First-principles data

Q: What does hybrid DFT (HSE06) give for FrFeF6 in No. 148 (lattice fixed to that of FrOsF6)?
A: The lowest optical-branch frequency at the BZ center (negative for an imaginary mode) is 30.76 cm-1.

Task: estimate the DFT (r2SCAN) result for Sc5AlSb2 in No. 140.
Answer: resistivity–mean free path product along the worst axis 52.4 ×10⁻¹⁶ Ω m² and charge-current spin polarization P_j 7 %

Q: What does r2SCAN+rVV10 give for melt-quenched amorphous SiCaON (26.2 at.% Si, 13.5 at.% Ca, 48.8 at.% O and 11.4 at.% N) (remark: a learned potential made the glass)?
A: The material density is 2.80 g/cm^3.

Task: estimate the r2SCAN+U result for Sr2NiOsO6 in No. 148.
Answer: magnetic moment per atom 0.40 μB per atom

Q: What does DFT (r2SCAN) give for Mn2CoAl3 in No. 123?
A: The V_zz(Mn) is 4.39 ×10²¹ V/m², the Mn quadrupolar asymmetry parameter η_Q is 0.00, the abs(C_Q) for Mn is 35.0 MHz, the highest Mn NQR frequency is 10.5 MHz, the V_zz(Co) is 1.59 ×10²¹ V/m² and the Co quadrupolar asymmetry parameter η_Q is 0.00.

Task: estimate the r2SCAN+U result for CuMn4O8 in No. 12.
Answer: nearest-neighbour Mn–O distance 1.87 Å and nearest-neighbour Cu–O distance 1.97 Å

Task: estimate the rev-vdW-DF2 result for YAB (YAl3(BO3)4) in No. 155.
Answer: a-axis length 9.333 Å and c-axis lattice parameter 7.243 Å
In the lab, YAl3(BO3)4 (R32) shows a = 9.295, c = 7.243 Å (huntite type, single crystal, X-ray diffraction).

Task: estimate the DFT (r2SCAN) result for Ti3WN4 in No. 221.
Answer: D_calc 8.28 g/cm^3, energy of cohesion 6.59 eV atom⁻¹ and density of states at the Fermi energy 0.49 per eV per atom

Q: What does DFT (r2SCAN) give for Fe2Ni in No. 164?
A: The maximum local magnetic moment is 2.92 μB, the volume magnetization μ_0M is 2.14 T, the Fermi-level spin polarization magnitude is 72 % and the energy by which FM order is favored over the best competing order is 58 meV per magnetic atom.

Q: What does DFT (r2SCAN) give for NbRhGe in No. 187?
A: The Bader partial charge averaged over Nb sites is 1.17 e, the Bader partial charge averaged over Rh sites is -0.86 e and the Bader partial charge averaged over Ge sites is -0.31 e.

Task: estimate the r2SCAN + SOC result for Sc2CoIn in P4/mmm.
Answer: Co orbital moment for magnetization along the c axis 0.046 μB, μ_orb of Sc (spins ∥ a) -0.003 μB and μ_orb of Co (spins ∥ a) 0.054 μB

Q: What does r2SCAN with HSE06 band edges give for Li on Mg's site in Mg2AsN3 in Cmc21 (remark: further charges may be stable)?
A: The E_ZPL (electron capture, initial charge 0) is 3.07 eV, the Franck-Condon shift d_FC for capture of an electron by a center of charge 0 is 0.80 eV, the avg. phonon energy (e⁻ capture at q = 0) is 63 meV, the lower-bound Huang-Rhys factor for capture of an electron by the defect with charge 0 is 12.7, the classical nonradiative multiphonon (NMP) barrier for electron capture in charge state 0 is 1.60 eV and the emission peak energy for radiative electron capture in charge state 0 is 2.27 eV.

Q: What does r2SCAN with HSE06 band edges give for the 6H-SiC(000-1)/Sm interface (remark: this method failed its lab check; 4f levels left out)?
A: The Schottky barrier to the conduction band is 1.65 eV and the Schottky barrier to the valence band is 1.26 eV.

Q: What does r2SCAN + SOC give for H in No. 194?
A: The spin splitting ΔE_VB is 0.00 meV, the VB spin-splitting coefficient α is 0.00 eV Å, the spin-orbit-induced spin splitting in the conduction band is 0.00 meV and the CB spin-splitting coefficient α is 0.00 eV Å.

Task: estimate the PET-OMat-S (machine-learned potential) result for Nb2PdSi2 in No. 71 (+1.5% [100] uniaxial strain).
Answer: lowest optical-branch frequency at the BZ center (negative for an imaginary mode) 112.9 cm-1

Task: estimate the DFT (r2SCAN) result for Sr3InSn3 in C2/m.
Answer: resistivity–mean free path product along the worst axis 114 ×10⁻¹⁶ Ω m²